DFT results

Within PBEsol, Pb2MnWO6 (Fm-3m, cubic) is found to have a magnetic moment per atom of 0.43 μB/atom.
PtAu2In4 (P-1, triclinic) was studied in r²SCAN, where its spectral reflectance R(λ) at 450 nm equals 67 %, its spectral reflectance R(λ) at 550 nm equals 70 %, its spectral reflectance R(λ) at 633 nm equals 69 % and its spectral reflectance R(λ) at 650 nm equals 69 %.